{"compound": "Cs2LiYI6", "space_group": "Fm-3m", "system": "neutral vacant Cs site, 40-atom cell, from the pure elements", "method": "MACE-MPA-0 (machine-learned potential)", "E_form [eV]": 3.10}
{"compound": "Cu3Ga3Te4Se2", "space_group": "C2", "system": "vacant Te site, site 4c at 0.17 0.26 0.17, in the growth that favours it most", "method": "r2SCAN+rVV10 with HSE06 band edges", "remark": "further charges may be stable", "formation energy with the Fermi level at midgap [eV]": 2.19}
{"compound": "rock salt-type KBr (110)/Rh (111) interface", "method": "r2SCAN+rVV10", "remark": "this method failed a lab check: a work of adhesion's change between two substrates", "ideal work of separation (W_sep) [J/m^2]": 0.63, "work of adhesion W_ad (at most 2γ_metal) [J/m^2]": 0.63, "wetting angle θ [degrees]": 140}
{"compound": "Zn3SeS2", "space_group": "Cc", "system": "N on Se's site, in the growth that favours it most", "method": "r2SCAN with HSE06 band edges", "formation energy with the Fermi level at midgap [eV]": 1.65}